Calculated properties

Q: What does DFT-r2SCAN give for PbCH$_{5}$SBr$_{3}$ (space group Pm)?
A: The mean atoms-in-molecules (AIM) basin volume for Pb is 25.3 Å³, the mean atoms-in-molecules (AIM) basin volume for C is 11.8 Å³, the mean atoms-in-molecules (AIM) basin volume for H is 6.4 Å³, the mean atoms-in-molecules (AIM) basin volume for S is 22.2 Å³ and the mean atoms-in-molecules (AIM) basin volume for Br is 41.2 Å³.

Q: What does r2SCAN+rVV10 give for the 121Sb Mössbauer parameters of Rb₂LiSbCl₆ (space group Fm3̄m, no. 225)?
A: The isomer shift (IS) at the Sb site relative to InSb is -10.96 mm/s and the Mössbauer quadrupole coupling of antimony is 0.00 mm/s.

In the lab, KTa0.5Nb0.5O3 (alloy) shows a band gap of 3.6 eV.
Q: What does DFT-PBEsol give for ordered KTa$_{0.5}$Nb$_{0.5}$O$_{3}$ (space group Imm2)?
A: The calculated band gap E$_{g}$ is 2.0 eV.

Task: estimate the HSEsol result for Mg3Zn8SnTe12 (space group P1).
Answer: average volume per atom 30 Å³/atom

Q: What does DFT-HSE06 give for CsCo(SeO$_{4}$)$_{2}$ (space group P$\bar{1}$)?
A: The calculated band gap E$_{g}$ is 2.8 eV.

Q: What does HSE06 + spin-orbit coupling give for p-type carriers in Ag$_{2}$HgSiTe$_{4}$ (space group I$\bar{4}$2m)?
A: The highest power factor normalised by the relaxation time at 300 K with a Seebeck coefficient of magnitude no less than 100 microvolts per K is 4.8 ×10¹⁰ W/(m K² s) and the highest power factor normalised by the relaxation time at 600 K with a Seebeck coefficient of magnitude no less than 100 microvolts per K is 19 ×10¹⁰ W/(m K² s).

Q: What does PBEsol+DMFT give for H$_{4}$CrNBr$_{3}$ (space group P6$_{3}$)?
A: The largest local d moment surviving at long times in the paramagnet is 3.939 Bohr magnetons and the max. d-shell μ$_{inst}$ is 3.993 Bohr magnetons.

Task: estimate the r2SCAN+U result for MnO(SeO$_{4}$) (space group C2/c).
Answer: energy above hull (E$_{hull}$) 108 meV atom⁻¹ and calculated density 4.23 g/cm³